DFT results

r2SCAN+rVV10 gives triclinic C₂₁H₁₃N₃O₂ (space group P1̄) a nearest neighbours (C–H) of 1.08 Å, a nearest neighbours (C–O) of 1.22 Å, a nearest neighbours (C–N) of 1.30 Å and a nearest neighbours (C–C) of 1.37 Å.
r2SCAN with HSE06 band edges predicts that an O vacancy in monoclinic niobium dioxide (space group P2₁/c) (4e position (0.12, 0.73, 0.4), grown under conditions most conducive to this defect) (remark: further charges may be stable) has a formation energy with Fermi level in mid gap of 2.14 eV.
r²SCAN gives orthorhombic Cd₂PaNpO₈ (space group Cmmm) an energy of formation of -2.54 eV per atom.
r2SCAN with HSE06 band edges predicts that a Ca vacancy in pectolite (NaCa₂Si₃O₈(OH)) (2i site at (0.36, 0.42, 0.15)) has a unpaired electrons (charge -1) of 1 and a unpaired electrons (charge -2) of 0.00.
r2SCAN+rVV10 gives CdS (110) (F4̄3m) covered by Cu₂GeTe₃ (010) (Imm2) (remark: this method failed a lab check: work of separation) a work of separation of 1.01 J/m².
r²SCAN predicts that orthorhombic Mo₂RhNi (space group Pmmm) has a volume of 13.8 Å³ per atom.
r2SCAN+U+rVV10 gives triclinic KCu₂MnCl₈ (space group P1̄) a volume of 23.9 Å³ per atom.
r²SCAN predicts that monoclinic Sc₆Ge₂SbSe₃ (space group C2/m) has a shear modulus of 51.2 GPa, a Young's modulus of 126 GPa, a Poisson ratio of 0.23, a density of 4.95 g/cm³, a hydrostatic bulk modulus of 78.3 GPa and a universal anisotropy index of 0.32.
r²SCAN gives orthorhombic La₄SnCSb (space group Cmcm) a mean Bader charge (La) of 1.44 e, a mean Bader charge (Sn) of -1.99 e, a mean Bader charge (C) of -1.94 e and a mean Bader charge (Sb) of -1.82 e.
r²SCAN gives CaAg2RuF8 (space group P2/m) an energy above hull of 64 meV/atom, a cohesive energy of 4.01 eV/atom and a density of 4.86 g/cm³.
PBEsol predicts that the (110) orthorhombic InGeI₃ surface (space group Cmcm) (film 12.4 angstroms in thickness) has a theoretical smallest direct gap of 1.705 eV.
PET-OMat-S (machine-learned potential) predicts that rhombohedral Nb₂Fe₃Sn₂ (space group R3m) has a volume of 16.0 Å³ per atom.
r²SCAN predicts that orthorhombic Zr₅Co (space group Cmcm) (ISPIN = 1) has a shear modulus of 40.7 GPa and a Young's modulus of 109 GPa.
r2SCAN+rVV10 predicts that tetragonal gallium(III) sulfide (space group I4₁md) has a nearest neighbours (Ga–S) of 2.22 Å.
r²SCAN gives the (211) tetragonal Bi₂Cd₅O₈ surface (space group I4/mmm) a surface energy of 0.48 J/m².
N12-SX gives the (100) tetragonal Al₂BAs₃ surface (space group I4̄m2) (film 3.8 angstroms in thickness) a theoretical smallest direct gap of 1.964 eV.
r²SCAN predicts that orthorhombic Ca₃Ga₂Ge₂ (space group Immm) has a bulk modulus of 53 GPa.
r²SCAN predicts that Sb substituting for Bi (8-fold site) in CaCuBi2 (space group P4/nmm) (1 in 16) has a substitution energy of -0.12 eV.
r²SCAN gives orthorhombic MgZnSnO₄ (space group Imma) (300 K) a cubic forces at classical thermal displacements percent of harmonic of 16, a four phonon percent of heat carrying phonons scattering of 4 and a tunnelling percent of conductivity of 2.
HSE06 predicts that orthorhombic Sr₂ErCu₂GaO₇ (space group Ima2) (remark: 4f moments left out) has a sizes of the largest moments within atomic spheres (Cu) of 0.67 μB.
r²SCAN gives cubic Li₂CaSi (space group Fm3̄m) a shear modulus of 32 GPa and a Young's modulus of 78 GPa.
r²SCAN predicts that monoclinic Na₃CeU₂N₆ (space group C2/m) has a nearest neighbours (U–N) of 2.14 Å, a nearest neighbours (Ce–N) of 2.37 Å and a nearest neighbours (Na–N) of 2.56 Å.
r2SCAN+rVV10 predicts that a-B-H (20 at.% H, balance B, 1.748 g/cm3) (remark: a learned potential made the glass; the alloy has partly unmixed) has a harmonic heat capacity (500 K) of 1.93 J/(g K) and a harmonic heat capacity (600 K) of 2.11 J/(g K).
r²SCAN gives V4S9Br4 (space group P4/nmm) a theoretical band gap of 0.92 eV.